## Ca3SnPb2Se6 in C2/m
r²SCAN+SOC results
cell volume V: 660.2 Å³
number of formula units Z: 2
volume per atom: 27.51 Å³

## Al1 B2 N3 in P3m1, No. 156
DFT (r2SCAN) results
volume of the unit cell (Z = 1): 44.30 Å³
volume per atom: 7.383 Å³

## Zr3Pt2AuAl3 in P-62m
SOGGA results
unit cell volume: 158.4 Å³
number of formula units Z: 1
volume per atom: 17.60 Å³

## Be3 In1 in P-6m2, No. 187
DFT (PBEsol) results
volume of the conventional unit cell: 52.96 Å³
number of formula units Z: 1
volume per atom: 13.24 Å³

## cubic perovskite calcium zirconium oxide
DFT (PBEsol) results
cell volume (5 atoms): 68.82 Å³

## Mo in Im-3m
r²SCAN0 results
conventional cell volume (2 atoms): 30.80 Å³

## Al1 Ga2 P2 Sb1 in Imm2, No. 44
DFT (PBE) results
unit-cell volume: 284.3 Å³
number of atoms in the cell: 12

## Mg1 Sb2 Zn2 in P-3m1, No. 164
SevenNet-l3i5 (machine-learned potential) results
cell volume: 121.0 Å³
number of formula units Z: 1

## Al1 C3 Y3 in P6_3/m, No. 176
r²SCAN+rVV10 results
volume of the unit cell: 237.9 Å³
number of formula units Z: 2

## Hf1 N2 Si1 Ti4 in P-6m2, No. 187
vdW-DF3-opt2 results
unit-cell volume: 107.1 Å³
number of formula units Z: 1

## In1 Sb2 Sc1 Te6 in R3m, No. 160
BEEF-vdW results
cell volume (hexagonal axes): 1017 Å³
number of atoms in the cell: 30

## Nb2 O24 Sr7 Ti6 in R32, No. 155
hybrid DFT (HSE06) results
unit cell volume (hexagonal axes, Z = 3): 1434 Å³
volume per atom: 12.26 Å³

## Cl1 I1 Nb1 in F-43m, No. 216
HSE06+D3 results
unit cell volume: 1121 Å³
number of formula units Z: 16

## α-tungsten(VI) oxide in P4/nmm, No. 129
DFT (PBEsol) results
unit-cell volume (Z = 2): 111.5 Å³

## K2Lu5Au3O10 in R3m
r²SCAN+rVV10 results
conventional cell volume (hexagonal axes, 60 atoms): 914.4 Å³
volume per atom: 15.24 Å³

## Cd1 Mg1 S2 in R3m, No. 160
DFT (r2SCAN) results
conventional cell volume (hexagonal axes): 576.7 Å³
number of formula units Z: 6
volume per atom: 24.03 Å³

## Al1 Pt1 Sc1 in P6_3/mmc, No. 194
DFT (r2SCAN) results
unit cell volume: 102.5 Å³
number of atoms in the cell: 6

## Nb1 Si1 Ti1 in I4/mmm, No. 139
r²SCAN+SOC results
unit cell volume: 189.0 Å³
number of atoms in the cell: 12

## F12 Hg5 Sn2 in P-1, No. 2
r²SCAN+rVV10 results
cell volume (Z = 1): 329.5 Å³

## BaMg in Fd-3m
DFT (r2SCAN) results
unit cell volume (16 atoms): 584.2 Å³
volume per atom: 36.51 Å³

## Fe1 Ga2 Mn1 Ni4 in P4/mmm, No. 123
MACE-MPA-0 (machine-learned potential) results
cell volume (8 atoms): 96.85 Å³

## I2 K1 Tl1 in I4/mmm, No. 139
DFT (r2SCAN) results
cell volume: 1583 Å³
number of atoms in the cell: 32

## Sc5Sb3 in P63/mcm
r²SCAN+rVV10 results
unit cell volume: 362.1 Å³
number of atoms in the cell: 16

## Al5 Ti1 Zn2 in C2/m, No. 12
hybrid DFT (HSE06) results
cell volume (16 atoms): 257.8 Å³